Calculated properties

Calculations on 4H-gold with DFT (r2SCAN) yield a relative increase in electrical resistivity with temperature at 300 K of 0.34 % per K, a 77 K resistivity of 0.71 micro-ohm cm, a 300 K resistivity of a 8 nm line along the most conductive of the three axes of 9.7 micro-ohm cm, a current-weighted electron mean free path at 300 K of 28 nm, a Drude lifetime τD at T = 300 K of 19 fs and a κe (Wiedemann–Franz, 300 K) of 230 W/(m·K).
Calculations on monoclinic CaV₃O(PO₄)₃ (space group P2₁) with r2SCAN+U yield a m*h,b of 2.1 m_0.
With r2SCAN+rVV10, we obtain for the (130) face of monoclinic Na₂Hf₃Te₆ (space group C2/m) a γ_surf of 0.49 J m⁻².
With r2SCAN+rVV10, we obtain for monoclinic Y₆Rh₂Te₃S (space group C2/m) a stiffness matrix element C46 of 11.4 GPa.
With r2SCAN+U, we obtain for AuO (space group Pbam) a D_calc of 10.71 g/cm^3.
Calculations on trigonal CsBiGeCl₆ (space group P312) with r2SCAN+rVV10 yield a mh* (ab plane) of 30 m_0 and a c-axis hole mass mh,c of 26 m_0.
With r2SCAN + spin-orbit coupling, we obtain for electrons in the conduction band of cubic Ca₄P₆N₁₂S (space group I4̄3m) a S (900 K, doping 1e+18 cm⁻³) of -606 uV/K, a S (900 K, doping 1e+19 cm⁻³) of -410 uV/K, a S (900 K, doping 1e+20 cm⁻³) of -231 uV/K and a S (900 K, doping 1e+21 cm⁻³) of -125 uV/K.
Calculations on hexagonal Ti₂CuPdGa₂ (space group P6̄m2) with PET-OMAD-S (machine-learned potential) yield a frequency of the lowest Γ-point optical mode (negative values denote imaginary frequencies) of 85.54 cm-1.
Calculations on orthorhombic Y₃Zn (space group Immm) with DFT (r2SCAN) yield an average Bader volume per Y atom of 23.9 Å3 and an average Bader volume per Zn atom of 34.5 Å3.
With DFT (r2SCAN), we obtain for NiIr2Ge4 (space group C2/m) a reflectance at 450 nm of 46 %, a reflectance at 550 nm of 50 %, a reflectance at 633 nm of 51 % and a reflectance at 650 nm of 51 %.
With r2SCAN with HSE06 band edges, we obtain for Cl on the O site in orthorhombic BaLu₂O₄ (space group Pnma) (direct coordinates 0.29 0.25 0.85, Wyckoff symbol 4c) (remark: further charges may be stable) a (0/+) defect level above the top of the valence band of 4.67 eV and a (0/+) defect level below the bottom of the conduction band of 0.03 eV.
With DFT (r2SCAN), we obtain for Ni6GaB2 (space group Immm) a reflectance at 450 nm of 54 %, a reflectance at 550 nm of 61 %, a reflectance at 633 nm of 62 % and a reflectance at 650 nm of 61 %.
With MACE-MPA-0 (machine-learned potential), we obtain for cubic Cu₆SnO₈ (space group Fm3̄m) (remark: without LO-TO splitting) a maximum zone-center phonon frequency (no LO-TO splitting) of 499 cm-1.
Calculations on monoclinic La₂ZnMnO₆ (space group C2/m) with r2SCAN+U yield a convex hull distance ΔE_hull of 0.0 meV/atom and a D_calc of 6.94 g/cm^3.
Calculations on trigonal CaScPuO₆ (space group P3̄1c) with r2SCAN+U yield an avg. Bader charge (Ca) of 1.67 e, an avg. Bader charge (Sc) of 2.09 e, an avg. Bader charge (Pu) of 2.75 e and an avg. Bader charge (O) of -1.08 e.
With DFT (r2SCAN), we obtain for trigonal Rb₃KTl₂H₆ (space group P3̄m1) a density-of-states mass of conduction electrons of 0.64 m_0, an effective density of states at the conduction band edge at 300 K of 1.3e+19 cm⁻³, a CB1–CB2 separation of 1.13 eV, a hole effective mass mp* of 0.75 m_0, a DOS effective mass m*_DOS (holes) of 0.86 m_0 and an effective density of states in the valence band at 300 K of 2e+19 cm⁻³.
With r2SCAN+rVV10, we obtain for Immm Sr2PdO3(001) on P-3m1 BaMg2Sb2(0001) an interfacial work of separation of 1.27 J m⁻², a shortest nearest-neighbour distance across the interface of 1.98 angstrom and an interface dipole potential of -1.49 eV.
With r2SCAN+rVV10, we obtain for monoclinic La₄BiSb₂Se (space group P2/m) an electric field gradient (EFG) Vzz at bismuth nuclei of 3.24 ×10²¹ V/m², a (Vxx − Vyy)/Vzz at the Bi site of 0.45, an absolute value of eQV_zz/h at the bismuth nucleus of 33.1 MHz, a highest NQR transition frequency for Bi of 5.42 MHz, an electric field gradient (EFG) Vzz at selenium nuclei of 1.59 ×10²¹ V/m² and a (Vxx − Vyy)/Vzz at the Se site of 0.34.
Calculations on tetragonal CoTi₃Cu₄ (space group P4mm) with OFR2 yield an optical reflectivity at a wavelength of 589 nm of 60.34 %, a refractive index n (λ = 589 nm) of 2.722, an extinction coefficient k at 589 nm of 3.688, a refractive index n (λ = 193 nm) of 1.095 and an extinction coefficient k at 193 nm of 1.938.
Calculations on trigonal Ta₂Sn₃Te₁₀ (space group P3̄m1) ((0001) plane strained biaxially by +3%) with rev-vdW-DF2 yield an electronic density of states near the Fermi level (within about 0.4 eV) of 0.657 states/eV per atom, a total energy per atom referenced to zero strain of 9.673 meV/atom and an avg. in-plane stress (+ = tension) of 1.686 GPa.
With DFT (r2SCAN), we obtain for tetragonal Ta₅RhIr₄ (space group P4/mmm) a stiffness matrix element C11 of 459 GPa, a stiffness matrix element C12 of 175 GPa, a stiffness matrix element C13 of 210 GPa, a stiffness matrix element C33 of 484 GPa, a stiffness matrix element C44 of 135 GPa and a stiffness matrix element C66 of 50.7 GPa.
With r2SCAN+rVV10 with HSE06 band edges, we obtain for a vacancy on the Mg sublattice in tetragonal Mg₂CdZnSe₄ (space group I4̄2m) (remark: further charges may be stable) a number of unpaired electrons in the +2 charge state of 0.00, a number of unpaired electrons in the 0 charge state of 0.00, a number of unpaired electrons in the -1 charge state of 1 and a number of unpaired electrons in the -2 charge state of 0.00.
Calculations on monoclinic Rb₆HCl₂F₃ (space group C2/m) with r2SCAN+rVV10 yield a formation enthalpy of -2.23 eV per atom.
Calculations on tetragonal magnesium boron nitride (Mg₃BN₃) (space group P4/mmm) ((100) plane strained biaxially by +0.75%) with GW (G₀W₀@r2SCAN) yield a computed smallest direct gap of 1.954 eV.
Calculations on orthorhombic BaSr₂Al₄ (space group Immm) with DFT (r2SCAN) yield an interband ε2 at 0.5 eV of 29, an interband ε2 at 0.75 eV of 21, an interband ε2 at 1 eV of 22, an interband ε2 at 1.25 eV of 22, an interband ε2 at 1.5 eV of 20 and an interband ε2 at 2 eV of 9.0.
With r2SCAN+rVV10, we obtain for MgGa2Te4 (space group R-3m) (at 300 K) a cubic force at classical thermal amplitudes (% of harmonic) of 20, a percent 4-phonon contribution to τ⁻¹ of heat-carrying phonons of 12 and a 100 × κC/(κP + κC) of 1.
Calculations on tetragonal Na₂Cd₃S₆ (space group P4̄m2) with QSGW yield a minimum direct band gap (QSGW) of 2.32 eV.
Calculations on monoclinic Y₂Mn₂B₂C (space group C2/m) with DFT (r2SCAN) yield a mean imaginary part of the interband dielectric function from 800 to 2500 nm of 22.
With r2SCAN+rVV10, we obtain for Ta₂₂.₆La₅.₈Si₂.₁O₆₉.₅ glass (remark: a learned potential made the glass; this method failed its lab check; its conductivities tend to be low) a thermal conductivity at 300 K from Allen-Feldman theory of 0.657 W/(m·K) and an α(300 K) of 0.297 mm²/s.
Calculations on monoclinic La₃Rh₂Ga₃ (space group C2/m) with DFT (r2SCAN) yield a Drude plasma energy ħΩ_p of 2.85 eV, a Fermi-surface rms average of vF of 4.01 ×10⁵ m/s, a ρ0 × λ of 25.7 ×10⁻¹⁶ Ω m², a smallest intraband plasma frequency of 2.43 eV, a maximum plasma frequency of 3.32 eV and a product of resistivity and electron mean free path along the most favourable axis of 19.7 ×10⁻¹⁶ Ω m².
Calculations on rhombohedral potassium niobate (space group R3m) with DFT (r2SCAN) (remark: signs depend on the cell's orientation) yield a piezoelectric stress coefficient e15 of -5.29 C/m2, a piezoelectric stress coefficient e22 of 3.20 C/m2, a piezoelectric stress coefficient e31 of -2.39 C/m2 and a piezoelectric stress coefficient e33 of -3.17 C/m2.
Calculations on rhombohedral La₈PtSe₄S₃ (space group R3̄m) with r2SCAN+rVV10 yield an interband ε2 at 3 eV of 3.7 and an interband ε2 at 5 eV of 7.0.